Calculated properties

Task: estimate the DFT-r2SCAN result for C36 HfFe2 in P63/mmc.
Answer: total spin moment 3.70 μB/formula unit

Q: What does rVV10 give for VWSe3Te in P3m1, No. 156 (remark: another spin order may be lower)?
A: The magnetic moment is 0.90 μB/formula unit.